DFT results

[r2SCAN+rVV10] monoclinic PuS2I2 (C2/m, #12): largest sphere-integrated spin magnetisation = 4.19 μB
[r²SCAN] tetragonal Mn2GeTe2F2 (P-4m2, #115): largest sphere-integrated spin magnetisation = 4.26 μB, altermagnetic stabilisation energy, min E_other − min EAM = -15 meV per magnetic atom
[r²SCAN] cubic Rb2NaAgF6 (Fm-3m, #225): largest sphere-integrated spin magnetisation = 0.96 μB
[r²SCAN] monoclinic Ce4Co2Sn5 (C2/m, #12): largest sphere-integrated spin magnetisation = 1.44 μB